Calculated properties

crystal & space group & method & result \\
\hline
Zn$_2$GeO$_4$ & Imma, No. 74 & PBEsol & unit-cell volume (Z = 4) 293.0 Å³ \\
WMoSi$_4$ & Cmme, No. 67 & PBEsol & unit-cell volume 319.3 Å³; number of formula units Z 4 \\
L12 Pt3Sn & Pm-3m & PET-MAD-S 1.6 (machine-learned potential) & unit-cell volume (Z = 1) 64.87 Å³ \\
GeTiO$_4$ & Cmmm, No. 65 & rigid-ion Morse (force field) & unit-cell volume (12 atoms) 119.1 Å³ \\
LaSn$_2$TaO$_6$ & Fm$\bar{3}$m, No. 225 & PBEsol & unit-cell volume (Z = 4) 627.3 Å³ \\
SnC & R$\bar{3}$m, No. 166 & PBE & unit-cell volume (hexagonal axes, Z = 6) 209.2 Å³ \\
LiCdPtSn & F$\bar{4}$3m, No. 216 & r2SCAN & unit-cell volume 280.9 Å³; number of atoms in the cell 16 \\
Pd$_3$GaAs & Pmc2$_1$, No. 26 & r2SCAN & unit-cell volume (Z = 2) 171.9 Å³ \\
rhombohedral perovskite LaAlO$_3$ & - & vdW-DF-cx & unit-cell volume (hexagonal axes) 326.7 Å³; number of atoms in the cell 30 \\
AlSeCl & Pmmn, No. 59 & HSE06+D3 & unit-cell volume (6 atoms) 132.1 Å³ \\
InGa$_7$P$_8$ & R3m, No. 160 & r2SCAN & unit-cell volume (hexagonal axes) 1004 Å³; number of formula units Z 3; volume per atom 20.91 Å³ \\
CsPbCl$_2$I & Pmmm, No. 47 & PBE & unit-cell volume 425.8 Å³; number of formula units Z 2 \\
HgPbSTe & P3m1 & MACE-MPA-0 (machine-learned potential) & unit-cell volume 146.1 Å³; number of atoms in the cell 4 \\
Hf$_2$Ta$_2$HgSi & F222, No. 22 & r2SCAN & unit-cell volume (Z = 4) 447.8 Å³; volume per atom 18.66 Å³ \\
BiIn$_3$Te$_2$ & I4/mmm, No. 139 & vdW-DF-cx & unit-cell volume 356.4 Å³; number of atoms in the cell 12; volume per atom 29.70 Å³ \\
AgIn$_5$ & P$\bar{6}$2m, No. 189 & PBEsol & unit-cell volume (Z = 1) 142.7 Å³; volume per atom 23.79 Å³ \\
AuCu$_3$O$_2$ & P2, No. 3 & r2SCAN+rVV10 & unit-cell volume (Z = 2) 164.6 Å³ \\
NaWO3 & P4/mbm & r2SCAN & unit-cell volume 115.0 Å³; number of formula units Z 2; volume per atom 11.50 Å³ \\
IrRhAl2 & Fm-3m & r2SCAN & unit-cell volume (16 atoms) 213.0 Å³ \\
Zr3Au2In & P4/mmm & HSE06 & unit-cell volume 121.7 Å³; number of formula units Z 1 \\
InGa$_5$B$_2$O$_{12}$ & P2$_1$/m, No. 11 & r2SCAN & unit-cell volume (40 atoms) 382.8 Å³ \\
Na2LiNbS4 & P-42m & HSE06 & unit-cell volume 290.8 Å³; number of atoms in the cell 8; volume per atom 36.35 Å³ \\
Rb2BiH & Pnma & r2SCAN & unit-cell volume 622.6 Å³; number of formula units Z 4 \\
Cr$_2$Pt$_4$NiPd & I4/mmm, No. 139 & HSE03 & unit-cell volume 231.7 Å³; number of atoms in the cell 16 \\